DFT results

formula; space group; method; remark; result
In2Bi; P63/mmc; DFT (LDA); -; magnetic moment 0.00 μB/formula unit
CsPd3Bi2; P6/mmm; r2SCAN+rVV10; -; net magnetic moment per formula unit 0.00 μB
Co3Al2; R-3m; DFT-PBEsol; another spin order may be lower; net moment 2.53 μB/formula unit
vaterite LuBO3; C2/c; DFT-r2SCAN; -; total magnetic moment 0.00 μB per formula unit